Simulation summary

At the r2SCAN+rVV10 level, AgIn3Sb2Te2 (P-4m2) shows a formation energy from the elements of -0.26 eV per atom.
According to PET-OMat-S (machine-learned potential), SrCaS6 (strontium calcium sulfide) (No. 81) has a formation energy from the elements of -0.95 eV per atom.
At the DFT (r2SCAN) level, CsVSe3 (cesium vanadium selenide) (No. 20) shows a formation energy from the elements of -1.03 eV per atom.
At the DFT (PBEsol) level, the Mn-Zn-Sn compound MnZn4Sn (No. 160) shows a formation energy from the elements of 0.17 eV per atom.
According to r2SCAN+rVV10, EuZrI6 (europium zirconium iodide) (No. 15) has a formation energy from the elements of -1.36 eV per atom.
At the r2SCAN+D3(BJ) level, BeHg2Zn2Te5 (beryllium mercury zinc telluride) (No. 160) shows a formation energy from the elements of -0.32 eV per atom.
According to DFT (r2SCAN), HfTaFe4Sn2 (P4/mmm) has a formation energy from the elements of -0.06 eV per atom.
At the PET-OMat-S (machine-learned potential) level, In2VCl5Br (I4mm) shows a formation energy from the elements of -1.17 eV per atom.